Within r2SCAN, SnAu₂Tm₂ (P4₂/mnm) is found to have an ε1 at 633 nm of 0.24 and a dielectric loss factor ε″ at 633 nm wavelength of 23.